Calculated properties

## ordered Hf$_{0.5}$Zr$_{0.5}$O$_{2}$ (Pmn2$_{1}$, no. 31), +1.5% uniaxial strain along [100]
DFT-r2SCAN results
distance from Hf to its farthest first-shell neighbor: 2.608 Å
mean transverse normal strain: -0.352 %